DFT results

crystal, space group, theory, result
cubic ordered Mg₀.₇₅Zn₀.₂₅Te, P4̄3m, DFT (PBEsol), unit cell volume (8 atoms) 255.3 Å³
kesterite copper zinc tin sulphide, -, MACE-MPA-0 (machine-learned potential), volume of the unit cell (Z = 2) 326.3 Å³
tetragonal ordered CaRu₂BSn₀.₅Si₁.₅, I4mm, DFT (LDA), unit cell volume 363.6 Å³; number of atoms in the cell 24
B-V2O5, C2/c, r2SCAN+rVV10, volume of the conventional unit cell 281.7 Å³; number of formula units Z 4
orthorhombic NiCo₃Si₈, Cmmm, DFT (PBEsol), volume of the unit cell (24 atoms) 301.5 Å³
tetragonal Sr₂RhFeSi₂, P4̄m2, vdW-DF3-opt2, cell volume V (Z = 1) 137.3 Å³
hexagonal Hg₃Li, P6₃/mmc, DFT (PBE), volume of the unit cell 178.9 Å³; number of atoms in the cell 8; volume per atom 22.36 Å³
Hf3Zr2Ti2N8, C2/m, DFT (r2SCAN), cell volume (Z = 2) 351.9 Å³; volume per atom 11.73 Å³
hexagonal PtAgH, P6₃mc, DFT (r2SCAN), unit cell volume (Z = 2) 73.38 Å³; volume per atom 12.23 Å³
monoclinic CrTi₂TaN₄, P2/m, DFT (r2SCAN), unit cell volume (8 atoms) 77.91 Å³
monoclinic ordered ZrI₀.₅Br₁.₅, Cm, r2SCAN+rVV10, volume of the unit cell (12 atoms) 332.6 Å³; volume per atom 27.72 Å³
tetragonal La₂Ni₃CuSb₄, P4̄m2, DFT (r2SCAN), volume of the unit cell 205.3 Å³; number of atoms in the cell 10
rhombohedral Ta₄W₃C₆, R3, DFT (r2SCAN), cell volume V (hexagonal axes) 441.5 Å³; number of atoms in the cell 39
MoSi2-type Ti₂Zn, I4/mmm, DFT (r2SCAN), cell volume 96.54 Å³; number of formula units Z 2
tetragonal Rb₅PdO₂I, P4/mmm, r2SCAN+rVV10, unit cell volume (9 atoms) 290.2 Å³
trigonal NaCaNb₃W₃O₁₈, P3̄m1, DFT (r2SCAN), volume of the unit cell 351.0 Å³; number of atoms in the cell 26; volume per atom 13.50 Å³
rhombohedral Li₂AlCrO₄, R3̄m, r2SCAN+U, unit cell volume (hexagonal axes) 200.4 Å³; number of atoms in the cell 24; volume per atom 8.350 Å³
HgZnSSe, P3m1, DFT (PBEsol), conventional cell volume 191.4 Å³; number of atoms in the cell 8
Ga3N2O2F11, C2/c, r2SCANh, unit-cell volume 878.4 Å³; number of formula units Z 4
NaMnCm3Ti3O12, P1, r2SCAN+U, cell volume (20 atoms) 237.4 Å³
Cs2TlBiF6, Fm-3m, PET-OMAD-S (machine-learned potential), cell volume V (Z = 4) 926.5 Å³; volume per atom 23.16 Å³
monoclinic germanium(IV) selenide, P2₁/c, r2SCAN+rVV10, unit cell volume 331.1 Å³; number of atoms in the cell 12; volume per atom 27.59 Å³
cubic TiAuGa, F4̄3m, DFT (PBEsol), conventional cell volume (12 atoms) 217.6 Å³
monoclinic Ti₆C₃N₂, C2/m, GFN1-xTB (tight binding), unit cell volume (22 atoms) 228.7 Å³
trigonal CdHg₃Zn₄Te₈, P3m1, SevenNet-0 (machine-learned potential), volume of the conventional unit cell 527.1 Å³; number of formula units Z 1
triclinic In₂Ga₃AsN₄, P1, GFN1-xTB (tight binding), unit cell volume 158.5 Å³; number of atoms in the cell 10
trigonal diindium trioxide, P3₁21, DFT (PBEsol), conventional cell volume (Z = 3) 183.7 Å³
Mg3Cu2O4Cl2, I4/mmm, rev-vdW-DF2, conventional cell volume (22 atoms) 276.7 Å³; volume per atom 12.58 Å³
monoclinic CaCo₃O(PO₄)₃, P2₁/m, r2SCANh, cell volume 461.6 Å³; number of formula units Z 2
rhombohedral TiNbCSi, R3m, PET-OMAD-S (machine-learned potential), "volume of the unit cell (hexagonal axes, 12 atoms) 159.3 Å³"
trigonal cadmium germanium nitride, P3m1, DFT (PBEsol), unit-cell volume (4 atoms) 53.58 Å³
tetragonal Y₅Ru₄Cu, P4/mmm, DFT (r2SCAN), unit cell volume 198.2 Å³; number of formula units Z 1